Within r²SCAN+rVV10, CaSe(100) [Fm-3m] on PbSe(100) [Fm-3m] is found to have an interfacial work of separation of 0.933 J m⁻², a smallest cross-interface atomic separation of 2.95 Å and an interfacial dipole of -0.480 eV.
ThPSe (space group P4/nmm) was studied in r²SCAN + SOC (remark: The undoped crystal's own electrons and holes change the coefficient by 10 μV/K or more up to 10²¹ per cm³ at 300 K, up to 10²¹ at 600 K and up to 10²¹ at 900 K, and the second set's often at heavier doping and lower temperature too. Those values hang on the overlap, and on giving electrons and holes the same relaxation time. r2SCAN can close a real gap), where its intrinsic a-axis conductivity normalised by the relaxation time τ at 300 K equals 620 ×10¹⁸ per Ω m s, its intrinsic a-axis conductivity normalised by the relaxation time τ at 600 K equals 620 ×10¹⁸ per Ω m s and its intrinsic a-axis conductivity normalised by the relaxation time τ at 900 K equals 630 ×10¹⁸ per Ω m s.
K4Y3InS8 (space group R-3m) was studied in HSE, where its theoretical band gap with SOC equals 2.27 eV.
Within r²SCAN, La2YHfP4 (space group P2/m) is found to have a spectral width of the indefinite-permittivity range of 0.00 eV and a mean imaginary dielectric constant ε₂ due to interband transitions at wavelengths of 800 to 2500 nm of 2.2.
Within r²SCAN and r²SCAN+rVV10, Ca2CdAs2 (space group Cmc21) (remark: signs depend on the cell's orientation) is found to have a lattice contribution to the linear electro-optic coefficient r33 of 1.78 pm/V, a lattice contribution to the linear electro-optic coefficient r51 of -0.29 pm/V, a lattice contribution to the linear electro-optic coefficient r23 of 0.23 pm/V, a lattice contribution to the linear electro-optic coefficient r13 of 1.07 pm/V and a lattice contribution to the linear electro-optic coefficient r42 of -0.50 pm/V.
Within r²SCAN with HSE06 band edges, interstitial Sr in SrCu2O2 (space group I41/amd) (remark: further charges may be stable) is found to have a 0–0 transition energy for hole capture starting from charge state +1 of 2.50 eV, a relaxation energy for hole capture in charge state +1 of 0.22 eV, a peak photon energy emitted if hole capture by the +1 charge state is radiative of 2.29 eV and an emission bandwidth at 300 K for hole capture by a center of charge +1 of 0.25 eV.
Within r²SCAN, ScPd6Sb2 (space group C2/m) is found to have a volume-specific absorption cross-section σ_abs/V of a small sphere in H₂O (400–700 nm) of 18 μm²/μm³ and a volume-specific absorption cross-section σ_abs/V of a small sphere in H₂O (700–1350 nm) of 6.2 μm²/μm³.
Within r²SCAN, the ScAl(BO3)2(2-1-16) surface (space group R-3) (outermost layer O, subsurface B, O, O, O, ScAl and O) is found to have a theoretical surface band gap of 4.25 eV.
Within r²SCAN+rVV10, PdSb2F12 (space group P-1) is found to have an energy above the ground-state hull of 49 meV per atom, an energy of cohesion of 3.61 eV atom⁻¹, a density of 4.68 g cm⁻³ and a DFT+SOC formation energy of -2.231 eV atom⁻¹.
Within r²SCAN, Sc2Cu2Sb (space group P4/mbm) is found to have a plasma frequency ω_p of 3.04 eV, a r.m.s. Fermi speed of 4.61 ×10⁵ m/s, a product of electrical resistivity ρ and carrier mean free path λ of 25.8 ×10⁻¹⁶ Ω m², a minimum plasma energy ħω_p of 2.37 eV, a highest plasma frequency ω_p in any direction of 4.07 eV and a ρλ along the most favorable axis of 13.6 ×10⁻¹⁶ Ω m².
TeF6 (space group R-3) was studied in DD-r²SCANH with spin-orbit coupling, where its smallest vertical gap relative to the band gap E_g, both from DD-r2SCANH equals 0.13 eV.
The (013) surface of BaSm2CoO5 (space group Immm) (ending in CoO over O, from the bulk band edges) was studied in HSE (remark: 4f levels left out), where its E_vac − E_CBM equals 1.68 eV.
Within SevenNet-0 (machine-learned potential), ZrRu2Zn (space group P4/mmm) is found to have a bulk modulus of 156 GPa.
Within r²SCAN with HSE06 band edges, hydrogen at an interstitial site (H_i) in B4C (space group Cm) (under the most favorable growth conditions for the defect) is found to have a midgap formation energy of 2.42 eV.
C12H9EuN2O8 (space group Cc) was studied in r²SCAN+rVV10, where its ΔH_f equals -0.73 eV atom⁻¹.
Within r²SCAN+rVV10, Sr2SnS4 (space group Ama2) is found to have an average frequency weighted by the Sr partial VDOS of 104 cm-1, an average frequency weighted by the Sn partial VDOS of 151 cm-1 and an average frequency weighted by the S partial VDOS of 221 cm-1.
Within r²SCAN, TaRhAu (space group I4mm) is found to have a V/N of 16.3 Å³ per atom.
Within r²SCAN, Y2ZrIr3 (space group P-3m1) is found to have a density of states at the Fermi level with spin-orbit coupling of 0.59 per eV per atom and a cohesive energy per atom with spin-orbit coupling (SOC) of 6.32 eV atom⁻¹.
Sr4PBr5 (space group C2/m) (at a temperature of 300 K) was studied in r²SCAN+rVV10, where its frequency ω at which the normalized cumulative κ_L of 100 nm grains reaches 50% equals 50 cm-1 and its frequency ω at which the normalized cumulative κ_L of 100 nm grains reaches 90% equals 124 cm-1.
Y4AsPSe2 (space group P2/m) was studied in r²SCAN, where its V/N equals 23.9 Å³ per atom.
Within r²SCAN, CrMn2GaC (space group P4/mmm) (remark: metallic, and in good metals electrons carry most of the heat) is found to have a bulk/shear modulus ratio of 1.52, a longitudinal speed of sound of 6.43 km s⁻¹, a transverse elastic wave velocity v_t of 3.81 km s⁻¹, a Debye velocity of 4.22 km s⁻¹, a θ_D of 546 K and a minimum lattice thermal conductivity of 1.5 W/m·K.
RbCuZrTe3 (space group P21/m) was studied in r²SCAN+rVV10, where its band center ε_5s − E_VBM of occupied Te states equals -11.28 eV, its electron occupation of the 5p subshell per tellurium atom equals 4.7 and its band center ε_5p − E_VBM of occupied Te states equals -2.83 eV.
CaIr2SiGe (space group I4mm) (-1% biaxial strain parallel to (100)) was studied in HSE, where its wavenumber of the lowest-lying optical phonon at the Brillouin zone centre (negative if imaginary) equals 130.6 cm-1.
Tin incorporated on the arsenic sublattice (SnAs) in Sr3Si2As4 (space group C2/c) (frac. coords [0.25, 0.2, 0.28], Wyckoff symbol 8f) was studied in r²SCAN+rVV10 with HSE06 band edges, where its unpaired-electron count n_unp at a net charge of +1 equals 0.00, its unpaired-electron count n_unp at a net charge of 0 equals 1 and its unpaired-electron count n_unp at a net charge of -1 equals 0.00.